DFT results

We ran DFT-r2SCAN on AlPd8Se2 in No. 12 and found that its real part of the dielectric constant at a wavelength of 633 nm is -5.0 and its imaginary dielectric function ε_2(633 nm) is 19.